First-principles data

Within PET-OMat-S (machine-learned potential), tetragonal MgZn₂O₃ (I-4m2) is found to have an average lattice thermal conductivity at 300 K of 32.62 W/m·K, a lattice contribution to the thermal conductivity normal to the c axis at 300 K of 35.60 W/m·K and an average κ_L at 300 K (isotopically pure) of 34.89 W/m·K.
Within PET-MAD-S 1.6 (machine-learned potential), alpha-B (R-3m) (pressurized to 5 GPa) is found to have an average lattice thermal conductivity at 300 K of 109.6 W/m·K, a lattice contribution to the thermal conductivity normal to the c axis at 300 K of 104.0 W/m·K, a lattice thermal conductivity in the c direction at 300 K of 120.6 W/m·K and an average κ_L at 300 K (isotopically pure) of 125.9 W/m·K. Experimentally, B (rhombic) at ambient pressure has a thermal conductivity of 27.4 W/(m K) (298 K). Experimentally, B (rhombohedral, R-3m) at ambient pressure has a thermal conductivity of 27 W/(m K) (298 K). Experimentally, B (β-rhombohedral, R-3m) at ambient pressure has a thermal conductivity of 27.4 W/(m K) (298 K).
chalcopyrite-type LiPN₂ (pressurized to 15 GPa) was studied in PET-OMat-S (machine-learned potential), where its average lattice thermal conductivity at 300 K equals 68.65 W/m·K, its lattice contribution to the thermal conductivity normal to the c axis at 300 K equals 65.64 W/m·K, its lattice thermal conductivity in the c direction at 300 K equals 74.67 W/m·K and its average κ_L at 300 K (isotopically pure) equals 72.23 W/m·K.
Within PET-MAD-S 1.6 (machine-learned potential), w-BN (P63mc) (at 9 GPa) is found to have an average lattice thermal conductivity at 300 K of 776.3 W/m·K, a lattice contribution to the thermal conductivity normal to the c axis at 300 K of 786.3 W/m·K, a lattice thermal conductivity in the c direction at 300 K of 756.3 W/m·K and an average κ_L at 300 K (isotopically pure) of 1369 W/m·K. Measurements on BN (cubic, F-43m) at ambient pressure find a thermal conductivity of 6 W/(cm K), or 600 W/(m K) (polycrystal). Measurements on BN (hexagonal) at ambient pressure find a thermal conductivity of 3.9 W/(cm K) (polycrystal, in the basal plane, 298 K, compression-annealed pyrolytic, 2.18 g/cm3, 2 deg mosaic spread, steady-state heat flow). Measurements on BN (hexagonal, P63/mmc) at ambient pressure find a thermal conductivity of 3 W/(m K) (along c, approximate value).